Calculated properties

* MnAl2Sb2(PO4)6 in P2_1/c: r2SCAN+U volume of the conventional unit cell (70 atoms) 861.7 Å³
* Co2HfGa2 in I4/mmm: SevenNet-l3i5 (machine-learned potential) volume of the conventional unit cell 146.1 Å³, number of formula units Z 2